chalcopyrite MgSnAs2 by a model fitted to full electron-phonon transport (PBEsol, on bands fitted to HSE06's, with spin-orbit coupling) => n-type PF_max (averaged over directions, model fitted to full electron-phonon matrix elements) 17 μW/(cm K²)
Be4GeO6 in #143, carriers: electrons by a model fitted to full electron-phonon transport (PBEsol, on bands fitted to HSE06's) => n-type PF_max (averaged over directions, model fitted to full electron-phonon matrix elements) 5.5 μW/(cm K²)
Sc2O2S in #194 by a model fitted to full electron-phonon transport (PBEsol, on bands fitted to HSE06's) => n-type PF_max (averaged over directions, model fitted to full electron-phonon matrix elements) 9.6 μW/(cm K²)